First-principles data

crystal  space group  method  unit-cell volume (Z = 4) [Å³]  volume per atom [Å³]
AgAuS  Cmme  r2SCAN  301.3  25.11